Calculated properties

revPBE gives B2 CoAl [Pm-3m] a magnetic moment per formula unit of 0.00 μB.
DFT-PBEsol gives CaPtGe [P-6m2, hexagonal] a magnetic moment per formula unit of 0.00 μB.
DFT-r2SCAN predicts that NbW3Mo2 [Imma, orthorhombic] has a magnetic moment per formula unit of 0.00 μB.
DFT-r2SCAN predicts that Rh6InAl4Sn [Amm2, orthorhombic] has a magnetic moment per formula unit of 0.00 μB.